Compound, Symmetry, Case, Functional, Remark, Result, experiment
(100) Pd5InP surface, P4/mmm, a half layer of Pd2In termination above Pd3P, r²SCAN, -, tensile surface stress τ averaged over in-plane directions 1.5 N/m, -
r-boron monosulfide, -, -, r2SCAN+rVV10 and r2SCAN, -, Fröhlich polaron constant α of conduction electrons 0.120; electron polaron binding energy 10 meV; effective mass of the electron polaron 0.48 m_e; Fröhlich α (holes) 0.142; Eb (hole polaron) 12 meV; hole polaron effective mass 0.62 m_e, -
C9H14O3, P-1, -, HSE, -, calculated Eg 4.50 eV, -
BaSrAuP, F-43m, -, r2SCAN with spin–orbit coupling, "The undoped crystal's own electrons and holes change the coefficient by 10 μV/K or more up to 10¹⁹ per cm³ at 900 K, and the second set's often at heavier doping and lower temperature too. Those values hang on the gap, and on giving electrons and holes the same relaxation time. r2SCAN usually makes a gap too narrow. HSE06 gives these bands a gap of 0.91 eV", undoped electrical conductivity over relaxation time at 600 K 0.0098 ×10¹⁸ per Ω m s; undoped electrical conductivity over relaxation time at 900 K 0.24 ×10¹⁸ per Ω m s, -
ordered Ge0.75Si0.25, Pmc21, -, HSE, -, calculated largest energy gap near the Fermi level 0.741 eV; calculated HOMO-LUMO energy gap ΔEHL 0.741 eV, -
α′-Ag3In, Pm-3m, -, LDA, doubtful: it includes the strain energy of another functional's geometry, ΔHf -0.03 eV per atom, -
InSn2Se3, I4/mmm, -, r2SCAN+rVV10, -, DOS at the Fermi level 0.23 per eV per atom, -
NpCm2N4, Pbam, -, r²SCAN, -, mh* along b 0.40 m_e; effective hole mass parallel to a 0.47 m_e; hole effective mass along the c axis 6.8 m_e, -
Bi3InTe4, Pm, -, r2SCAN+rVV10, -, volume 33.9 Å³ per atom, -
MgMnRu4Ga2, P4/mmm, P4/mmm order with 100% unlike pairs, GGA-PBEsol, -, volume 13.4 Å³ per atom, -
arsenic monosulfide (AsS), C2/m, "Br_S, substituted fraction x = 1/24", optPBE-vdW, -, substitutional energy 0.73 eV, -
InAl3PSb3, R3m, -, HSE, -, calculated lowest direct band-gap energy E_dir 0.971 eV, -
Ca2Pd3PtAl4, P-4m2, -, r²SCAN, -, bare conduction-electron plasma energy Ep 4.98 eV; lowest principal unscreened plasma frequency 4.06 eV; lowest plasmon frequency 11.45 eV; localized surface plasmon resonance quality factor −ε1/ε2 at 633 nm 1.5; solar absorptance at zero transmittance 25 %; VLT (10 nm film) 40 %, -
Mg2SnBi, P4/mmm, -, r2SCAN+rVV10, -, bare conduction-electron plasma energy Ep 9.36 eV; lowest principal unscreened plasma frequency 7.65 eV; lowest plasmon frequency 12.90 eV; localized surface plasmon resonance quality factor −ε1/ε2 at 633 nm 2.3; solar absorptance at zero transmittance 20 %, -
La4Sb2Te, I-42d, -, r2SCAN+rVV10, -, ΔHf -1.42 eV per atom, -
Mg6AuAl2, P-62m, -, r²SCAN, -, spectral extent of optical hyperbolicity 0.00 eV; avg. Im ε_inter for λ from 800 to 2500 nm 66, -
Nb14VMo, P4/mmm, -, r²SCAN, -, Nb–Mo nearest-neighbor distance 2.82 Å; shortest Nb–Nb bond length 2.82 Å; Nb–V nearest-neighbor distance 2.83 Å, -
Y5Sn4, P63/mcm, -, r²SCAN, -, R(450 nm) 45 %; R(550 nm) 48 %; R(633 nm) 52 %; R(650 nm) 53 %, -
cadmium sulfide (CdS), R3m, "(10-14)-oriented surface, S termination above Cd, from the bulk band edges", HSE, -, CBM depth below vacuum 4.14 eV, CdS (P63mc): surface electron affinity = 4.5 eV (approximate value)
AuAsOS, P21, "N on O's site, site 2a at 0.3 0.63 0.62, in the growth that favours it most", r2SCAN with HSE06 band edges, further charges may be stable, ΔHf (EF = E_VBM + Eg/2) 2.32 eV, -
Pd2PtGe, Fmmm, -, r²SCAN, -, DOS at the Fermi level 0.15 per eV per atom, -
Cu4CoGe2S7, C2, -, r²SCAN, -, bulk modulus divided by modulus of rigidity 2.19; longitudinal elastic wave velocity (vl) 5.48 km s⁻¹; S-wave velocity VS 2.92 km s⁻¹; average elastic wave velocity vm 3.26 km s⁻¹; T_Debye 369 K; minimum lattice thermal conductivity 0.91 W/(m K), -
MgMnBi2S4Cl2, C2/m, -, HSE, not the ground state, total magnetic moment per atom 0.50 μ_B/atom, -
TiPdSn, P63/mmc, -, r²SCAN, -, R(450 nm) 43 %; R(550 nm) 50 %; R(633 nm) 50 %; R(650 nm) 50 %, -
(001) Cs2RbCo(CN)6 surface, P21/c, "a half layer of Cs2N2 termination above C, from the bulk band edges", r²SCAN, -, CBM depth below vacuum 1.63 eV, -
Cu3Ag7, Cm, -, r²SCAN, -, occupation n_3d per Cu atom 9.8; occupied Cu 3d band centre relative to EF -2.65 eV; occupation n_4d per Ag atom 9.9; occupied Ag 4d band centre relative to EF -4.88 eV, -
ScSi, Pnma, -, r²SCAN, -, calculated Eg 0.00 eV, "ScSi (Cmcm): band gap = 0 eV (metallic, no gap)"
MoPtS2Te2, P3m1, -, HSE, -, total magnetic moment per atom 0.40 μ_B/atom, -
HgBeSe2, P41212, -, r2SCAN+rVV10, -, ρ 6.65 g/cm³; ΔE vs. competing phases 90 meV atom⁻¹; crystal binding energy relative to isolated atoms 3.02 eV per atom, -
AgAuIn2O4, P-6m2, "Sr_Ag, chemical potential limit: equilibrium with host decomposition phases", r2SCAN with HSE06 band edges, further charges may be stable, ΔHf (EF = E_VBM + Eg/2) 3.49 eV, -
MgCoCr4O8, I-4m2, -, r2SCAN+U, -, electron effective mass mn* (density of states) 2.5 m_e; effective conduction band density of states (300 K) 1e+20 per cm³; ΔE to next CB (same spin) 0.12 eV; hole mass 8.4 m_e; mh* (DOS) 6.5 m_e; 300 K effective density of valence-band states NV 4.2e+20 per cm³, -
Mn6O11(OH), Cc, -, "an independent-particle absorption spectrum (r2SCAN, shifted to HSE06's gap)", -, static birefringence Δn (IPA) 0.587; variation of the optical absorption onset with polarisation 0.00 eV; long-wavelength refractive index (IPA) 2.95; high-frequency dielectric constant ε∞ in the independent-particle approximation 8.71; photovoltaic efficiency limit for an absorber thickness of 100 nm 22.3 %; calculated optical absorption edge minus bandgap 0.30 eV, -